rock-salt lead(II) sulfide / LDA / volume of the conventional unit cell (Z = 4): 195.8 Å³
scandium sesquisulfide (P-3m1, No. 164) / MACE-MPA-0+D3(BJ) (machine-learned potential) / volume of the conventional unit cell: 104.6 Å³ / number of formula units Z: 1 / volume per atom: 20.91 Å³
chalcopyrite copper indium diselenide (I-42d, No. 122) / PBEsol / volume of the conventional unit cell: 386.1 Å³ / number of formula units Z: 4
Br8 K1 Np1 Pb2 (P2/m, No. 10) / r²SCAN+rVV10 / volume of the conventional unit cell (Z = 1): 439.9 Å³
Pt3 Si2 Sr1 (P6/mmm, No. 191) / r2SCAN / volume of the conventional unit cell (6 atoms): 106.3 Å³ / volume per atom: 17.71 Å³
Br1 F2 Na1 (P63/mmc, No. 194) / LDA / volume of the conventional unit cell: 133.7 Å³ / number of formula units Z: 2
B2 C6 Ca1 (Cmmm, No. 65) / r2SCAN / volume of the conventional unit cell (Z = 2): 207.0 Å³ / volume per atom: 11.50 Å³
MoP2 (P21) / PET-OMat-S (machine-learned potential) / volume of the conventional unit cell (6 atoms): 88.66 Å³ / volume per atom: 14.78 Å³
RuCo3CuAl3 (P4mm) / MACE-MPA-0 (machine-learned potential) / volume of the conventional unit cell (8 atoms): 99.70 Å³
D022 titanium trialuminide (I4/mmm, No. 139) / revTPSS / volume of the conventional unit cell: 124.4 Å³ / number of atoms in the cell: 8
N4 O1 Ti4 (I4/m, No. 87) / r²SCAN+rVV10 / volume of the conventional unit cell: 179.6 Å³ / number of atoms in the cell: 18 / volume per atom: 9.980 Å³
K (Im-3m) / PBEsol / volume of the conventional unit cell (2 atoms): 136.7 Å³
LaRhGe3 (I4mm) / PBEsol / volume of the conventional unit cell: 194.4 Å³ / number of atoms in the cell: 10
Cr1 Ni4 Se8 (F-43m, No. 216) / PBEsol (remark: not the ground state) / volume of the conventional unit cell (Z = 4): 969.6 Å³
Co1 I3 O9 (R-3, No. 148) / r²SCAN+rVV10 / volume of the conventional unit cell (hexagonal axes): 1202 Å³ / number of formula units Z: 6 / volume per atom: 15.41 Å³
As2 Ca2 Y1 (P-3m1, No. 164) / PBE / volume of the conventional unit cell (Z = 1): 157.4 Å³ / volume per atom: 31.48 Å³